C1 Cr1 Nb1 (P4/nmm)
functional: MACE-MPA-0 (machine-learned potential)
conventional cell volume: 70.67 Å³
number of atoms in the cell: 6

Cl6 Fe1 Nb1 (P1)
functional: r2SCAN+U
cell volume V: 210.6 Å³
number of atoms in the cell: 8

Ag1 Co2 (P$\bar{3}$m1)
functional: EAM (force field)
conventional cell volume (Z = 2): 79.70 Å³

Cd1 Li2 Se4 Si1 (I$\bar{4}$)
functional: rev-vdW-DF2
volume of the unit cell (Z = 2): 394.4 Å³

Co1 Mg2 O4 (P4$_1$22)
functional: r2SCAN+U
cell volume V (28 atoms): 280.6 Å³
volume per atom: 10.02 Å³

Al1 Au2 Ti2 Tl1 (P$\bar{4}$m2)
functional: r2SCAN
unit cell volume (6 atoms): 119.6 Å³
volume per atom: 19.94 Å³

Ag2CdZrS4 (I-42m)
functional: PBEsol
unit cell volume (Z = 2): 378.1 Å³

scandium oxybromide (Pmmn)
functional: r2SCAN+rVV10
unit cell volume: 120.8 Å³
number of atoms in the cell: 6